MoVCr2O6 (R3, No. 146) by r²SCAN+U → one-dimensional r.m.s. amplitude of vibration of chromium atoms at 298 K 0.056 Å, one-dimensional r.m.s. amplitude of vibration of vanadium atoms at 298 K 0.057 Å, one-dimensional r.m.s. amplitude of vibration of molybdenum atoms at 298 K 0.054 Å, one-dimensional r.m.s. amplitude of vibration of oxygen atoms at 298 K 0.067 Å
Zn2P2Se6 (R-3) by r²SCAN+rVV10 shifted to the HSE06 gap → ordinary refractive index at 589 nm 3.25, refractive index along the c axis at 589 nm 2.62
FeNiRbF6 (P312, No. 149) by r²SCAN+U → average partial charge on rubidium by Bader partitioning 0.94 e, average partial charge on nickel by Bader partitioning 1.49 e, average partial charge on iron by Bader partitioning 2.13 e, average partial charge on fluorine by Bader partitioning -0.76 e
Ga2V3O8 (C2/c) by r²SCAN+U → isochoric specific heat capacity (298 K) 0.563 J g⁻¹ K⁻¹